Calculations on CaInO2Br (C2/m) with DFT-r2SCAN yield a softest optical mode frequency at q = 0 (negative if unstable) of 57.66 cm^-1.

Calculations on SnO2 (tin dioxide) (Ima2) with DFT-PBEsol (remark: doubtful: it relaxed to a cell whose proportions differ from the given one's by over 8%) yield a softest optical mode frequency at q = 0 (negative if unstable) of 48.18 cm^-1.

With SOGGA, we obtain for MoSi2-type Au2Al (I4/mmm) (-1% (001) biaxial strain) a softest optical mode frequency at q = 0 (negative if unstable) of 96.70 cm^-1.

With DFT-r2SCAN, we obtain for Ti4Co7Ni (P2/m) (at 5 GPa) a softest optical mode frequency at q = 0 (negative if unstable) of -36.65 cm^-1.

With DFT-PBEsol, we obtain for AgCu (I41/amd) a softest optical mode frequency at q = 0 (negative if unstable) of 123.3 cm^-1.

Calculations on HfTi2GaB (P4/mmm) with DFT-HSE06 yield a softest optical mode frequency at q = 0 (negative if unstable) of 106.0 cm^-1.

With DFT (LDA), we obtain for MgSc2Ru (P4/mmm) (using the MgSc2Zr cell parameters) a softest optical mode frequency at q = 0 (negative if unstable) of 97.35 cm^-1.

With HISS, we obtain for Al3N2As (I-4m2) (using the Al3N2P cell parameters) a softest optical mode frequency at q = 0 (negative if unstable) of 149.7 cm^-1.

With r2SCAN+D3(BJ), we obtain for rhombohedral sulfur (R-3) (at a pressure of 1 GPa) a softest optical mode frequency at q = 0 (negative if unstable) of 105.0 cm^-1.

Calculations on SnGe5C2 (Cmm2) with PET-OMAD-S (machine-learned potential) yield a softest optical mode frequency at q = 0 (negative if unstable) of 96.81 cm^-1.

Calculations on Sc2MoAl5 (I4mm) with PET-OMat-S (machine-learned potential) yield a softest optical mode frequency at q = 0 (negative if unstable) of 66.64 cm^-1.

Calculations on AgCuAl2O4 (P-6m2) (-2.4% (0001) biaxial strain) with DFT-r2SCAN yield a softest optical mode frequency at q = 0 (negative if unstable) of 63.56 cm^-1, a mean clamped-ion dielectric constant of 5.434, a n_∞ (orientational average) of 2.331 and a birefringence (n_e − n_o) of -0.224.

With r2SCAN+D3(BJ), we obtain for CCl3F3Si (C2/m) (at a pressure of 1 GPa) a softest optical mode frequency at q = 0 (negative if unstable) of 21.24 cm^-1.

With SevenNet-l3i5 (machine-learned potential), we obtain for HfZr2 (P6/mmm) (-1.5% (0001) biaxial strain) a softest optical mode frequency at q = 0 (negative if unstable) of 15.92 cm^-1.

With DFT-PBEsol, we obtain for B2 MnPd (-1.2% (001) biaxial strain) (remark: not the ground state) a softest optical mode frequency at q = 0 (negative if unstable) of 204.5 cm^-1.

With DFT-PBEsol, we obtain for ZnReO3 (R-3) (using the ZnMnO3 cell parameters) a softest optical mode frequency at q = 0 (negative if unstable) of 97.78 cm^-1.